Computed values

crystal; space group; functional; energy of the nonpolar reference structure relative to the polar phase [meV/atom]
MnSb4O12; P1; r2SCAN+U; 259